DFT results

PBEsol run on Mg2SSe in P3m1 finished: conventional cell volume (4 atoms) = 97.06 Å³, volume per atom = 24.27 Å³
PBE run on NiIr11 in P-6m2 finished: conventional cell volume = 171.8 Å³, number of formula units Z = 1
PBE run on WMoN2 in P3m1 finished: conventional cell volume = 47.53 Å³, number of formula units Z = 1
optB88-vdW run on TiSn2NbS8 in P3m1 finished: conventional cell volume (12 atoms) = 259.6 Å³